Calculated properties

formula  symmetry  functional  average interband ε₂ between 800 and 2500 nm
CuPt$_{8}$Pd$_{2}$  C2/m  r2SCAN meta-GGA  77